At the r2SCAN with hybrid band edges level, amorphous Sc0.9Y0.1O1.5 on 4H-SiC (remark: a learned potential made the glass; this method failed a lab check: barrier for electrons) shows a conduction band offset (insulator minus the semiconductor) of 0.543 eV.

At the r²SCAN level, W₂U₂Cs₂O₁₃ (space group P-1) shows a B/G of 2.00, a longitudinal wave velocity of 3.09 km s⁻¹, a transverse sound velocity of 1.69 km s⁻¹, a v_m of 1.88 km s⁻¹, a Debye temp. of 210 K and a lower limit of lattice thermal conductivity of 0.50 W/(m K).

According to r²SCAN, ZnAg₂Ca₃ (space group P4/mmm) has an unscreened free-electron (Drude) plasma energy of 5.94 eV, an unscreened plasma energy (minimum over polarisation directions) of 5.85 eV, a lowest plasmon excitation energy of 10.48 eV, a plasmonic FOM (−Re ε/Im ε) at 633 nm of 1.3, a solar absorptance α_s (opaque) of 28 % and a daylight transmission at 10 nm thickness of 55 %.

At the MS0 level, CuHfSi₂ (space group P4/nmm) shows a calculated E_gap of 0.0 eV.